| formula | theory | overpotential of oxygen reduction [V] | overpotential of hydrogen evolution [V] |
|---|---|---|---|
| Pd₃Au/Rh(111) surface | RPBE with the computational hydrogen electrode | 0.465 | 0.02 |